Computed values

With r2SCAN+rVV10 with HSE06 band edges, we obtain for interstitial As in 2H-WS2 (space group P63/mmc) (in the growth that favours it most) a formation energy with Fermi level at valence band top (charge -3) of 9.62 eV.
With r2SCAN with HSE06 band edges, we obtain for V_Sb in bytízite (Cu3SbSe3) (growth conditions giving the lowest defect formation energy) a formation energy with Fermi level at valence band top (charge +1) of 1.75 eV and a formation energy with Fermi level at valence band top (charge -3) of 3.25 eV.
With r2SCAN with HSE06 band edges, we obtain for Se_Zn in ordered ZnSe0.5S0.5 (space group #156) (1b site at fractional coordinates 1/3, 2/3, 0.48, optimal growth conditions for forming this defect) (remark: further charges may be stable) a formation energy with Fermi level at valence band top (charge +2) of 1.08 eV, a formation energy with Fermi level at valence band top (charge +1) of 1.36 eV, a formation energy with Fermi level at valence band top (charge 0) of 2.12 eV, a formation energy with Fermi level at valence band top (charge -1) of 3.94 eV and a formation energy with Fermi level at valence band top (charge -2) of 5.56 eV.
With r2SCAN with HSE06 band edges, we obtain for Se on Hg's site in defect chalcopyrite HgAl2Se4 (space group I-4) (in the growth that favours it most) a formation energy with Fermi level at valence band top (charge +2) of 0.01 eV, a formation energy with Fermi level at valence band top (charge +1) of 0.32 eV, a formation energy with Fermi level at valence band top (charge 0) of 1.16 eV, a formation energy with Fermi level at valence band top (charge -1) of 3.17 eV and a formation energy with Fermi level at valence band top (charge -2) of 4.89 eV.
With r2SCAN with HSE06 band edges, we obtain for B_Si in hexagonal Al4SiC4 (growth conditions giving the lowest defect formation energy) (remark: further charges may be stable) a formation energy with Fermi level at valence band top (charge +1) of 3.49 eV, a formation energy with Fermi level at valence band top (charge 0) of 3.04 eV and a formation energy with Fermi level at valence band top (charge -1) of 3.51 eV.
Calculations on N_O in thortveitite-type In2Si2O7 (8j site at (0.23, 0.16, 0.22), most favorable growth conditions for the defect) with r2SCAN with HSE06 band edges (remark: further charges may be stable) yield a formation energy with Fermi level at valence band top (charge +1) of 1.40 eV, a formation energy with Fermi level at valence band top (charge 0) of 2.60 eV and a formation energy with Fermi level at valence band top (charge -1) of 5.51 eV.
With r2SCAN with HSE06 band edges, we obtain for F_O in W2Ag2O7 (space group #2) (Wyckoff position 2i (0.17, 0.51, 0.7), chemical potentials set by the decomposition products) (remark: further charges may be stable) a formation energy with Fermi level at valence band top (charge 0) of 1.52 eV.
With r2SCAN with HSE06 band edges, we obtain for Mn at the Y position in strontium yttrium oxide (space group Cmcm, No. 63) (at the defect's most favorable μ limit) (remark: further charges may be stable) a formation energy with Fermi level at valence band top (charge -1) of 4.15 eV.
Calculations on C_P in GeP2 (space group #55) (4h site at (0.05, 0.9, 0.5), under the most favorable growth conditions for the defect) with r2SCAN+rVV10 with HSE06 band edges yield a formation energy with Fermi level at valence band top (charge +1) of 3.10 eV, a formation energy with Fermi level at valence band top (charge 0) of 2.44 eV and a formation energy with Fermi level at valence band top (charge -1) of 3.17 eV.
With r2SCAN with HSE06 band edges, we obtain for O vacancy in weberite-type La3TaO7 (space group Cmcm) (site 16h at 0.12 0.32 0.53, in the growth that favours it most) (remark: further charges may be stable; By its imaginary polar vibration the perfect crystal would distort at 0 K, and these numbers are for the undistorted form) a formation energy with Fermi level at valence band top (charge +2) of -6.83 eV, a formation energy with Fermi level at valence band top (charge +1) of -2.70 eV, a formation energy with Fermi level at valence band top (charge 0) of 1.73 eV and a formation energy with Fermi level at valence band top (charge -1) of 6.09 eV.